Computed values

r2SCAN run on ZrSeS in Pmn21 finished: band gap Eg neglecting spin-orbit coupling (r2SCAN) = 0.84 eV; vs observed: ZrSeS (P-3m1): band gap = 1.46 eV (single crystal, n-type, approximate)
r2SCAN run on Sr2Si2O5(OH)2·H2O in Fdd2 finished: band gap Eg neglecting spin-orbit coupling (r2SCAN) = 5.69 eV
r2SCAN run on CeMgTeO6 in P-31c finished: band gap Eg neglecting spin-orbit coupling (r2SCAN) = 1.85 eV
r2SCAN run on Rb4AgAuAs2 in C2/m finished: band gap Eg neglecting spin-orbit coupling (r2SCAN) = 1.34 eV